Task: estimate the r2SCAN + SOC result for alpha-copper gallium oxide (remark: The undoped crystal's own electrons and holes change the coefficient by 10 μV/K or more up to 10¹⁸ per cm³ at 900 K, and the second set's often at heavier doping and lower temperature too. Those values hang on the gap, and on giving electrons and holes the same relaxation time. r2SCAN usually makes a gap too narrow. HSE06 gives these bands a gap of 2.43 eV).
Answer: thermopower S (undoped, T = 900 K) -382 μV/K

Task: estimate the HSE06 + SOC result for orthorhombic Cu$_2$O (cuprous oxide) [Imma, orthorhombic].
Answer: thermopower S (undoped, T = 600 K) -568 μV/K and thermopower S (undoped, T = 900 K) -377 μV/K

Task: estimate the r2SCAN + SOC result for SrAuScTe3 [P21/m] (remark: The undoped crystal's own electrons and holes change the coefficient by 10 μV/K or more up to 10¹⁹ per cm³ at 600 K and up to 10¹⁹ at 900 K, and the second set's often at heavier doping and lower temperature too. Those values hang on the gap, and on giving electrons and holes the same relaxation time. r2SCAN usually makes a gap too narrow. HSE06 gives these bands a gap of 0.57 eV).
Answer: thermopower S (undoped, T = 300 K) 110 μV/K, thermopower S (undoped, T = 600 K) 43 μV/K and thermopower S (undoped, T = 900 K) 15 μV/K

Task: estimate the HSE result for cubic ErP (erbium phosphide) [Fm$\bar{3}$m, cubic].
Answer: thermopower S (undoped, T = 300 K) -6 μV/K, thermopower S (undoped, T = 600 K) -11 μV/K and thermopower S (undoped, T = 900 K) -14 μV/K

Task: estimate the r2SCAN + SOC result for AgGaTeSe [Cc] (remark: The undoped crystal's own electrons and holes change the coefficient by 10 μV/K or more up to 10¹⁸ per cm³ at 900 K, and the second set's often at heavier doping and lower temperature too. Those values hang on the gap, and on giving electrons and holes the same relaxation time. r2SCAN usually makes a gap too narrow. HSE06 gives these bands a gap of 1.20 eV).
Answer: Seebeck coefficient along the most conductive principal axis at 600 K without doping -370 μV/K, Seebeck coefficient along the most conductive principal axis at 900 K without doping -290 μV/K, thermoelectric power of the undoped crystal along its second-best conducting axis at 600 K -443 μV/K, thermoelectric power of the undoped crystal along its second-best conducting axis at 900 K -296 μV/K, thermoelectric power of the undoped crystal along its least conducting principal axis at 600 K -448 μV/K and thermoelectric power of the undoped crystal along its least conducting principal axis at 900 K -308 μV/K

Task: estimate the r2SCAN + SOC result for tetragonal MgGeSb$_2$ [I$\bar{4}$2d, tetragonal] (remark: The undoped crystal's own electrons and holes change the coefficient by 10 μV/K or more up to 10¹⁸ per cm³ at 600 K and up to 10¹⁹ at 900 K, and the second set's often at heavier doping and lower temperature too. Those values hang on the gap, and on giving electrons and holes the same relaxation time. r2SCAN usually makes a gap too narrow. HSE06 gives these bands a gap of 0.87 eV).
Answer: thermopower S (undoped, T = 600 K) -74 μV/K and thermopower S (undoped, T = 900 K) -51 μV/K

Task: estimate the r2SCAN + SOC result for hexagonal YN (yttrium nitride) [P6$_3$/mmc, hexagonal].
Answer: thermopower S (undoped, T = 600 K) -53 μV/K and thermopower S (undoped, T = 900 K) -51 μV/K

Q: What does HSE06 + SOC give for orthorhombic Mg$_6$Sn$_2$Si (magnesium tin silicide) [Immm, orthorhombic]?
A: The thermopower S (undoped, T = 300 K) is -144 μV/K, the thermopower S (undoped, T = 600 K) is -126 μV/K and the thermopower S (undoped, T = 900 K) is -114 μV/K.

Task: estimate the r2SCAN + SOC result for AgHg2AlSe4 [I-42m] (remark: The undoped crystal's own electrons and holes change the coefficient by 10 μV/K or more up to 10¹⁹ per cm³ at 600 K and up to 10²⁰ at 900 K, and the second set's often at heavier doping and lower temperature too. Those values, of which some even have their sign reversed, hang on the gap, and on giving electrons and holes the same relaxation time. r2SCAN usually makes a gap too narrow. HSE06 gives these bands a gap of 0.93 eV).
Answer: intrinsic Seebeck coefficient along the a axis at 300 K -565 μV/K, intrinsic Seebeck coefficient along the a axis at 600 K -265 μV/K, intrinsic Seebeck coefficient along the a axis at 900 K -176 μV/K, Seebeck coefficient along c at zero doping and T = 300 K -538 μV/K, Seebeck coefficient along c at zero doping and T = 600 K -255 μV/K and Seebeck coefficient along c at zero doping and T = 900 K -170 μV/K

Q: What does r2SCAN + SOC give for orthorhombic Si$_2$Se [Cmcm, orthorhombic] (remark: The undoped crystal's own electrons and holes change the coefficient by 10 μV/K or more up to 10¹⁹ per cm³ at 300 K, up to 10²⁰ at 600 K and up to 10²⁰ at 900 K, and the second set's often at heavier doping and lower temperature too. Those values, of which some even have their sign reversed, hang on the gap, and on giving electrons and holes the same relaxation time. r2SCAN usually makes a gap too narrow. HSE06 gives these bands a gap of 0.50 eV)?
A: The intrinsic Seebeck coefficient along the a axis at 300 K is -32 μV/K, the intrinsic Seebeck coefficient along the a axis at 600 K is -31 μV/K, the intrinsic Seebeck coefficient along the a axis at 900 K is -33 μV/K, the Seebeck coefficient along b at zero doping and T = 300 K is 294 μV/K, the Seebeck coefficient along b at zero doping and T = 600 K is 256 μV/K and the Seebeck coefficient along b at zero doping and T = 900 K is 234 μV/K.

Q: What does r2SCAN + SOC give for triclinic AgBiP$_2$S$_6$ [P$\bar{1}$, triclinic] (remark: The undoped crystal's own electrons and holes change the coefficient by 10 μV/K or more up to 10¹⁸ per cm³ at 900 K, and the second set's often at heavier doping and lower temperature too. Those values hang on the gap, and on giving electrons and holes the same relaxation time. r2SCAN usually makes a gap too narrow. HSE06 gives these bands a gap of 1.56 eV)?
A: The Seebeck coefficient along the most conductive principal axis at 600 K without doping is -304 μV/K, the Seebeck coefficient along the most conductive principal axis at 900 K without doping is -197 μV/K, the thermoelectric power of the undoped crystal along its second-best conducting axis at 600 K is -826 μV/K, the thermoelectric power of the undoped crystal along its second-best conducting axis at 900 K is -508 μV/K, the thermoelectric power of the undoped crystal along its least conducting principal axis at 600 K is -289 μV/K and the thermoelectric power of the undoped crystal along its least conducting principal axis at 900 K is -126 μV/K.

Q: What does r2SCAN + SOC give for monoclinic Cu(C$_4$H$_4$N$_2$)(SCN) [P2$_1$, monoclinic]?
A: The Seebeck coefficient along the most conductive principal axis at 900 K without doping is 814 μV/K and the thermoelectric power of the undoped crystal along its second-best conducting axis at 900 K is 809 μV/K.